Calculated properties

We ran r2SCAN+rVV10 on Al2PbSe2S2 [No. 66] and found that its ΔH_f is -1.0 eV atom⁻¹.

We ran r2SCAN+U on a (10-10)-oriented surface of ordered Ba0.5Sr0.5MnO3 [No. 194] and found that its surface formation energy is 1.0 J/m².

We ran DFT (r2SCAN) on Pd3FeTl2S6 [No. 164] and found that its m_e* is 1.40 m₀.

When CuCa3Si3 [No. 12] is calculated with DFT (r2SCAN), the real part of the dielectric constant at a wavelength of 633 nm is 12 and the imaginary part of the relative permittivity at 633 nm is 13.

When Ga2GeS [No. 122] is calculated with r2SCANh, the static ε_r is 14.

We ran DFT (r2SCAN) on Sr2Pd3ZnAl4 [P-4m2] (remark: metallic, and in good metals electrons carry most of the heat) and found that its K/μ is 3.87, its longitudinal elastic wave velocity (v_l) is 4.42 km s⁻¹, its speed of sound (transverse waves) is 1.94 km s⁻¹, its average sound velocity is 2.19 km s⁻¹, its Debye temp. is 239 K and its minimum lattice thermal conductivity is 0.62 W/(m K).

We ran MACE-MPA-0 (machine-learned potential) on CuSrBaSb2 [No. 36] and found that its V/N is 34 Å^3/atom.

We ran rVV10 on SnS2 [No. 166] (ε_biax = +1.6% in the (0001) plane, all other strains zero) and found that its lowest zone-center optical phonon frequency (negative if imaginary) is 23.36 cm-1.